Computed values

When BaRh2Sn in R-3m (+1.5% uniaxial strain along [0001], other dimensions held) is calculated with TM, the N(E) within ~0.2 eV of E_F is 0.736 states/eV per atom and the Fermi-surface average of v_F is 4.109 10⁵ m/s.

When Ti2PtCuIn2 in P-6m2 is calculated with DFT-HSE06, the N(E) within ~0.2 eV of E_F is 0.533 states/eV per atom.

When kotulskite (palladium monotelluride) in P6₃/mmc (+2.4% isotropic strain within the (101̄0) plane) is calculated with DFT (LDA), the N(E) within ~0.2 eV of E_F is 0.501 states/eV per atom, the Fermi-surface average of v_F is 5.778 10⁵ m/s, the strain energy is 8.852 meV atom⁻¹ and the mean in-plane stress (negative in compression) is 2.755 GPa.

We ran DFT-PBEsol on rhombohedral NbCr₂C₂ in R3̄m and found that its N(E) within ~0.2 eV of E_F is 0.907 states/eV per atom.

When tetragonal SrRh₂As₂ in I4/mmm is calculated with HISS, the N(E) within ~0.2 eV of E_F is 0.310 states/eV per atom.

We ran DFT-r2SCAN on tetragonal NbCrN in P4/nmm (-0.8% isotropic strain within the (100) plane) and found that its N(E) within ~0.2 eV of E_F is 0.363 states/eV per atom, its strain energy is 2.554 meV atom⁻¹ and its mean in-plane stress (negative in compression) is -4.514 GPa.

We ran vdW-DF3-opt2 on rhombohedral Ti₂VMo₂ in R3̄m (at p = 6 GPa) and found that its N(E) within ~0.2 eV of E_F is 1.252 states/eV per atom.

We ran DFT-r2SCAN on trigonal VTi₂SiC₄ in P3m1 and found that its N(E) within ~0.2 eV of E_F is 0.412 states/eV per atom.

We ran DFT-r2SCAN on cubic ScZr₃N in Pm3̄m and found that its N(E) within ~0.2 eV of E_F is 0.894 states/eV per atom, its shear modulus (VRH average) is 64.67 GPa, its VRH Young's modulus is 166.1 GPa, its elastic constant C11 is 192.0 GPa, its elastic constant C12 is 96.14 GPa and its elastic constant C44 is 79.05 GPa.

When MgZnSi in F-43m (on the lattice of MgZnGa) is calculated with LDA (VWN), the N(E) within ~0.2 eV of E_F is 0.194 states/eV per atom and the Fermi-surface average of v_F is 7.898 10⁵ m/s.

When tetragonal HfTi₂Cu in P4/mmm is calculated with WC, the N(E) within ~0.2 eV of E_F is 0.988 states/eV per atom and the Fermi-surface average of v_F is 2.177 10⁵ m/s.

We ran DFT-PBEsol on trigonal CoAu₂SnIn in P3m1 and found that its N(E) within ~0.2 eV of E_F is 0.691 states/eV per atom, its spin polarisation in the vicinity of the Fermi level is -47.62 % and its maximum atom-resolved spin moment is 0.902 μ_B.

When tetragonal ScBiS in P4/nmm is calculated with DFT-PBEsol (remark: doubtful: the k-mesh, or the interpolation on it, may be too coarse), the N(E) within ~0.2 eV of E_F is 0.124 states/eV per atom.

We ran DFT-r2SCAN on hexagonal Mg₂CoSn in P6₃/mmc ([112̄0] axis strained uniaxially by +2%) and found that its N(E) within ~0.2 eV of E_F is 0.576 states/eV per atom, its strain energy is 3.075 meV atom⁻¹ and its uniaxial stress (tension positive) is 2.511 GPa.

When cubic Si₄C₃Ge in P4̄3m (at p = 1.5 GPa) is calculated with WC+SOC, the N(E) within ~0.2 eV of E_F is 0.133 states/eV per atom.

When tetragonal In₂AlP₃ in I4/mmm (using the In₂AlAs₃ cell parameters) is calculated with DFT-r2SCAN, the N(E) within ~0.2 eV of E_F is 0.481 states/eV per atom.

When Hf2CS MAX phase in P63/mmc (-3% biaxial strain in the (0001) plane, other dimensions held) is calculated with DFT-r2SCAN, the N(E) within ~0.2 eV of E_F is 0.157 states/eV per atom, the strain energy is 38.99 meV atom⁻¹ and the mean in-plane stress (negative in compression) is -15.07 GPa.

When Ta3CrW2C3 in P3m1 is calculated with DFT-PBEsol, the N(E) within ~0.2 eV of E_F is 0.396 states/eV per atom, the shear modulus (VRH average) is 153.8 GPa, the VRH Young's modulus is 391.3 GPa, the elastic constant C11 is 515.2 GPa, the elastic constant C12 is 165.4 GPa and the elastic constant C13 is 176.9 GPa.

We ran DFT-r2SCAN on Mo2N in I41/amd and found that its N(E) within ~0.2 eV of E_F is 0.657 states/eV per atom.

We ran r2SCAN+SOC on cubic TiCu₃ in Pm3̄m and found that its N(E) within ~0.2 eV of E_F is 1.142 states/eV per atom, its maximum atom-resolved spin moment is 0.953 μ_B and its maximum absolute m_orb over all atomic sites is 0.004 μ_B.

We ran rev-vdW-DF2 on ZrMoSeTe3 in P3m1 and found that its N(E) within ~0.2 eV of E_F is 0.286 states/eV per atom.

We ran DFT-r2SCAN on tetragonal Ca₂Sc₂Sb₂P in I4/mmm and found that its N(E) within ~0.2 eV of E_F is 0.626 states/eV per atom.

When trigonal NiCu₅ in P3̄m1 is calculated with HISS, the N(E) within ~0.2 eV of E_F is 0.199 states/eV per atom, the spin polarisation in the vicinity of the Fermi level is 0.28 % and the maximum atom-resolved spin moment is 1.115 μ_B.

We ran OFR2 on monoclinic ordered SrMgPtSi₁.₅Ge₀.₅ in C2 (remark: doubtful) and found that its N(E) within ~0.2 eV of E_F is 0.370 states/eV per atom.